Simulation summary

Within DFT (PBEsol), Ca2Co3O5 (Cmmm) (remark: another spin order may be lower) is found to have a net moment of 4.92 μB/formula unit.
Within r²SCAN+rVV10, TaOF3 (P21) is found to have a net moment of 0.00 μB/formula unit.
Within DFT-LDA, trigonal Re1 S2 Se2 Ti1 (P3m1) (remark: another spin order may be lower) is found to have a net moment of 0.75 μB/formula unit.
Within DFT (r2SCAN), trigonal Co1 Ga3 Pd1 (P3m1) is found to have a net moment of 0.00 μB/formula unit.